Calculated properties

At the r2SCAN level, trigonal cesium scandium double molybdate [P-3m1, no. 164] shows a calculated bandgap of 4.13 eV. According to r2SCAN+U, monoclinic Ru<sub>2</sub>Fe<sub>2</sub>Sr<sub>8</sub>O<sub>13</sub> [C2/m, no. 12] has a DOS effective mass m<sub>d</sub>* of the conduction band of 13 m_0, an effective density of states for electrons at T = 300 K of 1.2e+21 per cm³, a gap to the next-higher conduction band in the same spin channel of 0.13 eV, a density-of-states mass m<sub>d</sub>* for holes of 16 m_0, an effective valence band density of states (300 K) of 1.5e+21 per cm³ and a ΔE to next VB (same spin) of 0.52 eV. According to PBEsol, rhombohedral Tc<sub>3</sub>Ba<sub>4</sub>O<sub>12</sub> [R-3m, no. 166] has a crystal density of 6.83 g/cc, a ΔE vs. competing phases of -5 meV atom⁻¹ and a N(E<sub>F</sub>) of 0.44 per eV per atom. According to r2SCAN with HSE06 band edges, antisite gallium on the yttrium sublattice (Ga<sub>Y</sub>) in orthorhombic GaY<sub>3</sub>S<sub>6</sub> [Cmc2<sub>1</sub>, no. 36] (crystallographic site 8b, atomic coordinates (0.18, 0.4, 0.09)) has an unpaired-spin count for q = +2 of 0.00, an unpaired-spin count for q = 0 of 0.00, an unpaired-spin count for q = -1 of 1 and an unpaired-spin count for q = -2 of 0.00. At the r2SCAN level, monoclinic Ba<sub>2</sub>CuAs<sub>2</sub>O<sub>8</sub> [C2/m, no. 12] shows a B<sub>0</sub> of 58 GPa. According to HSE06, the (11-20) face of Gadox (gadolinium oxysulphide) (film 5.7 angstroms in thickness) has a largest atomic spin magnetic moment of 6.934 μ_B. At the r2SCAN level, tetragonal Pt<sub>2</sub>Ca<sub>4</sub>N [I4/mmm, no. 139] shows a per-atom electron population of the occupied Pt(5d) states of 9.6, an E<sub>F</sub>-referenced center of mass of the occupied Pt 5d partial DOS of -2.58 eV, a per-atom electron population of the occupied N(2p) states of 4.8 and an E<sub>F</sub>-referenced center of mass of the occupied N 2p partial DOS of -2.00 eV. According to r2SCAN, orthorhombic AlZnCa [Pnma, no. 62] has a N(E<sub>F</sub>) of 0.45 per eV per atom. At the HSE06 level, Cu3AsSe3S [Cm] shows a calculated bandgap of 0.00 eV. According to r2SCAN, tetragonal AlPd<sub>3</sub>La<sub>2</sub>Ge<sub>4</sub> [P-4m2, no. 115] has a mean Bader charge on lanthanum atoms of 1.58 e, a mean Bader charge on palladium atoms of -0.84 e, a mean Bader charge on aluminum atoms of 1.48 e and a mean Bader charge on germanium atoms of -0.53 e. According to r2SCAN, triclinic PuTlGeO<sub>5</sub> [P-1, no. 2] has a magnetisation μ<sub>0M</sub> of 0.29 T. At the HSE06+SOC level, holes in Ba3Hf2Se7 [I4/mmm] shows a S at carrier concentration 1e+18 cm⁻³ and T = 300 K of 499 μV K⁻¹, a S at carrier concentration 1e+19 cm⁻³ and T = 300 K of 303 μV K⁻¹, a S at carrier concentration 1e+20 cm⁻³ and T = 300 K of 126 μV K⁻¹ and a S at carrier concentration 1e+21 cm⁻³ and T = 300 K of 91 μV K⁻¹. According to r2SCAN+SOC, Ti3SiB [Cmcm] has an average volume per atom of 14.2 Å³ per atom. At the r2SCAN level, orthorhombic In<sub>2</sub>Te<sub>3</sub>O<sub>9</sub> [Pnma, no. 62] shows an elastic modulus c<sub>44</sub> of 28.6 GPa, an elastic modulus c<sub>55</sub> of 37.7 GPa and an elastic modulus c<sub>66</sub> of 22.3 GPa. At the r2SCAN level, trigonal Ga<sub>2</sub>Pd<sub>2</sub>TiMg [P-3m1, no. 164] shows a Ti 3d PDOS at E<sub>F</sub> (states/eV/Ti atom) of 1.80, a Pd 4d PDOS at E<sub>F</sub> (states/eV/Pd atom) of 0.30, a Ga 4s PDOS at E<sub>F</sub> (states/eV/Ga atom) of 0.031 and a Ga 4p PDOS at E<sub>F</sub> (states/eV/Ga atom) of 0.44. According to r2SCAN, rhombohedral Cr<sub>2</sub>MoV<sub>2</sub> [R-3m, no. 166] has an optical absorption per unit volume of a small spherical particle in water between 400 and 700 nm of 8.8 μm²/μm³ and an optical absorption per unit volume of a small spherical particle in water between 700 and 1350 nm of 3.9 μm²/μm³. According to r2SCAN, a (001)-oriented tetragonal Mo<sub>2</sub>VO<sub>6</sub> surface [P4<sub>2</sub>/mnm, no. 136] (top layer a half layer of VO<sub>2</sub>, then Mo) has an out-of-plane displacement of outer vanadium atoms (positive away from the slab centre) of -0.30 Å and an out-of-plane displacement of outer oxygen atoms (positive away from the slab centre) of 0.04 Å. At the r2SCAN+rVV10 with HSE06 band edges level, an oxygen substitutional on arsenic (O<sub>As</sub>) in orthorhombic ordered InAs<sub>0.75</sub>P<sub>0.25</sub> [Pmm2, no. 25] (at (x, y, z) = (0, 0.25, 0.75), Wyckoff 2g) shows an E(1+/0) - E<sub>VBM</sub> of 0.63 eV and a donor ionization energy (1+/0) of 0.00 eV. At the r2SCAN+rVV10 level, a (110)-oriented tetragonal CuNi<sub>5</sub> surface [P4/mmm, no. 123] (film 5.2 angstroms in thickness) shows a work function φ of 4.99 eV. At the rVV10 level, trigonal ScYH<sub>2</sub>ClI<sub>3</sub> [P3m1, no. 156] shows an average volume per atom of 23.7 Å³ per atom. At the r2SCAN+U level, WCoO3F2 [#63] (300 K) shows a heat-carrier mean free path (median) of 5.5 nm, a median speed of heat-carrying phonons of 2.6 km s⁻¹ and a median relaxation time τ of the heat carriers of 2.1 ps. According to PBEsol, ZnTi<sub>2</sub>N MAX phase has a net magnetization of 0.00 μB/atom. At the r2SCAN+rVV10 level, Pm-3m ScF3(100) on C2/c Li3TaO4(001) shows a work of separation (WoS) of 1.46 J m⁻², a closest atomic contact across the interface of 1.82 Å and an interfacial dipole shift of 1.87 eV. According to HSE06+SOC, mobile electrons in monoclinic ZnH<sub>2</sub>C<sub>4</sub>O<sub>4</sub> [C2/c, no. 15] has a S at carrier concentration 1e+18 cm⁻³ and T = 300 K of -708 μV K⁻¹, a S at carrier concentration 1e+19 cm⁻³ and T = 300 K of -510 μV K⁻¹, a S at carrier concentration 1e+20 cm⁻³ and T = 300 K of -312 μV K⁻¹ and a S at carrier concentration 1e+21 cm⁻³ and T = 300 K of -117 μV K⁻¹. At the r2SCAN level, Cu2MnSiS4 [I-42m] shows a DOS effective mass m<sub>d</sub>* of the conduction band of 5.1 m_0, an effective density of states for electrons at T = 300 K of 2.9e+20 per cm³, a gap to the next-higher conduction band in the same spin channel of 0.15 eV, an effective hole mass of 1.9 m_0, a density-of-states mass m<sub>d</sub>* for holes of 3.5 m_0 and an effective valence band density of states (300 K) of 1.7e+20 per cm³. According to r2SCAN+rVV10, tetragonal Bi<sub>4</sub>Te<sub>2</sub>O<sub>9</sub>Br<sub>2</sub> [P4mm, no. 99] has a main component V<sub>zz</sub> of the EFG tensor at Br of -0.88 ×10²¹ V/m², a Br quadrupolar asymmetry parameter η<sub>Q</sub> of 0.37, a Br quadrupolar coupling constant C<sub>Q</sub> (absolute value) of 6.59 MHz and a frequency of the uppermost Br NQR line of 3.37 MHz. Measurements on Sb (R-3m) find a longitudinal speed of sound of 3.14 km/s (298 K), a transverse speed of sound of 1800 m/s (α-As type) and a Debye temperature of 211 K (low-temperature value). At the r2SCAN level, rhombohedral elemental antimony [R-3m, no. 166] shows a longitudinal wave velocity v<sub>l</sub> of 3.24 km s⁻¹, a transverse speed of sound of 1.97 km s⁻¹ and a θ<sub>Debye</sub> of 193 K. According to r2SCAN, rhombohedral AlGeSb [R-3m, no. 166] (remark: metallic, and in good metals electrons carry most of the heat; the lattice part leaves out scattering by electrons, so may be too high) has a lowest zone-center optical phonon frequency (negative if imaginary) of 45.65 cm-1, a directionally averaged lattice thermal conductivity κ<sub>L</sub> at 300 K of 25.62 W/(m K), a phonon thermal conductivity κ<sub>ph</sub> in the plane normal to c at 300 K of 28.23 W/(m K), a c-axis lattice thermal conductivity at 300 K of 20.40 W/(m K) and a directionally averaged lattice thermal conductivity at 300 K without isotope scattering of 26.81 W/(m K). At the r2SCAN level, monoclinic LiCmSiO<sub>4</sub> [P2<sub>1</sub>/c, no. 14] shows a maximum spin moment within an atomic sphere of 6.41 μ_B and an energy of the most stable non-altermagnetic spin configuration with respect to the most stable altermagnetic one of -2.2 meV per magnetic atom. According to r2SCAN+SOC, holes in tetragonal thorium nitride chloride [P4/nmm, no. 129] has a S at carrier concentration 1e+18 cm⁻³ and T = 300 K of 706 μV K⁻¹, a S at carrier concentration 1e+19 cm⁻³ and T = 300 K of 508 μV K⁻¹, a S at carrier concentration 1e+20 cm⁻³ and T = 300 K of 310 μV K⁻¹ and a S at carrier concentration 1e+21 cm⁻³ and T = 300 K of 119 μV K⁻¹. At the r2SCAN+SOC level, mobile electrons in rhombohedral WMg<sub>3</sub>O<sub>6</sub> [R-3, no. 148] (remark: The electrons are so heavy that they may hop rather than move in bands, which the calculation assumes) shows a maximum PF/τ at 300 K of 13 ×10¹⁰ W/(m K² s), a maximum PF/τ at 600 K of 15 ×10¹⁰ W/(m K² s) and a maximum PF/τ at 900 K of 13 ×10¹⁰ W/(m K² s). At the r2SCAN level, orthorhombic ZnMgNBr [Pna2<sub>1</sub>, no. 33] shows a net magnetization of 0.00 μB/atom.